First-principles data

At the MACE-MPA-0 (machine-learned potential) level, SrLiP [No. 194] shows a single-crystal elastic constant C44 of 31.31 GPa, a Hill-averaged Poisson ratio of 0.216, a v_L (polycrystal) of 5.356 km/s, a polycrystalline transverse sound velocity of 3.223 km/s and a Debye characteristic temperature from elastic data of 376.6 K.
At the r2SCAN+U shifted to the HSE06 gap level, Ba3Nb2VO9 [No. 164] shows a static index of refraction (electronic only) of 2.58, a high-frequency dielectric constant of 6.66, a 589 nm refractive index of 4.44, a Δn (long-wavelength limit) of 0.092, a birefringence (λ = 589 nm) of 1.754 and an energy at which direct absorption first reaches 1 per micrometre of 1.81 eV.